P42/mnm FeGa3(101) on F-43m BP(110) was studied in r2SCAN+rVV10 with HSE06 band edges, where its valence band offset ΔE_v (positive if lower in the substrate) equals 0.08 eV and its conduction band offset ΔE_c (positive if lower in the substrate) equals -0.95 eV.
tetragonal Mg5Ga4Al (P4/mmm) was studied in r²SCAN, where its ε′(633 nm) equals -16 and its ε_2 at 633 nm equals 27.
Rh5Pt7 (P-1) was studied in r²SCAN, where its magnitude of the spin contribution to the rhodium magnetic moment in the presence of SOC equals 0.68 Bohr magnetons, its magnitude of the spin contribution to the platinum magnetic moment in the presence of SOC equals 0.26 Bohr magnetons and its net spin moment with SOC equals 5.07 μB per formula unit.
orthorhombic Pd2CuAg5 (Pbam) was studied in r²SCAN, where its 400–700 nm absorption cross section per volume of a sphere in water in the small-particle limit equals 25 μm²/μm³ and its 700–1350 nm absorption cross section per volume of a sphere in water in the small-particle limit equals 5.3 μm²/μm³.
Within HSE06 with spin–orbit coupling, electrons as charge carriers in tetragonal bismuth titanate is found to have a maximum power factor per unit relaxation time (PF/τ) for Seebeck magnitudes ≥ 100 μV/K at room temperature of 3.0 ×10¹⁰ W/(m K² s), a maximum power factor per unit relaxation time (PF/τ) for Seebeck magnitudes ≥ 100 μV/K at 600 K of 6.5 ×10¹⁰ W/(m K² s) and a maximum power factor per unit relaxation time (PF/τ) for Seebeck magnitudes ≥ 100 μV/K at 900 K of 23 ×10¹⁰ W/(m K² s).
Within r2SCAN+rVV10, the cubic NiO (100)/orthorhombic LaYO3 (100) interface is found to have a W_sep of 1.17 J/m^2, a smallest cross-interface atomic separation of 2.02 Å and an interface dipole (ID) of 0.385 eV.
Within r2SCAN+rVV10, AgBO2 (C2/m) is found to have a wavenumber of the lowest-lying optical phonon at the Brillouin zone centre (negative if imaginary) of 93.39 1/cm.
triclinic C17H17NO2S (P-1) was studied in r2SCAN+rVV10, where its ⟨V_Bader⟩(C) equals 10.5 Å3, its ⟨V_Bader⟩(H) equals 6.4 Å3, its ⟨V_Bader⟩(O) equals 18.4 Å3, its ⟨V_Bader⟩(N) equals 12.1 Å3 and its ⟨V_Bader⟩(S) equals 5.8 Å3.
trigonal Sr2CoZnO2Se2 (P3m1) was studied in SevenNet-0 (machine-learned potential) (remark: not the ground state; without LO-TO splitting), where its highest phonon wavenumber at q = 0 (without LO–TO splitting) equals 510 1/cm.
monoclinic Li8TlPb2BiO12 (C2) was studied in r²SCAN, where its elastic shear modulus equals 32 GPa and its elastic modulus equals 84 GPa.
trigonal KSrPuCl6 (P-31c) was studied in r2SCAN+rVV10, where its distance to the convex hull equals 75 meV atom⁻¹, its cohesive energy of the solid equals 4.16 eV per atom, its mass per unit volume equals 3.30 g/cm^3 and its ΔE_f with SOC equals -2.542 eV per atom.
triclinic Ag2AlGaSTe3 (P1) was studied in HSE06, where its calculated band-gap energy equals 1.75 eV.